First-principles data

Crystal	Space group	Method	Result
orthorhombic CrMnGe	No. 46	PBE	unit cell volume 485.6 Å³; number of atoms in the cell 36
V2B3	Cmcm	r2SCAN	unit cell volume (20 atoms) 164.6 Å³
tetragonal BaNiN	No. 131	r2SCAN	unit cell volume 111.3 Å³; number of atoms in the cell 6
Ba18Dy7Ga5O36	Amm2	HSE06	unit cell volume (Z = 2) 2257 Å³; volume per atom 17.10 Å³
AlSb	F-43m	AM05	unit cell volume 235.1 Å³; number of formula units Z 4; volume per atom 29.39 Å³
monoclinic ZrS2Br2	No. 12	SevenNet-0+D3(BJ) (machine-learned potential)	unit cell volume (20 atoms) 505.2 Å³
4H-Ge	-	r2SCAN+D3(BJ)	unit cell volume 180.6 Å³; number of atoms in the cell 8
hexagonal Ge2MoN4	No. 194	r2SCAN	unit cell volume 160.4 Å³; number of formula units Z 2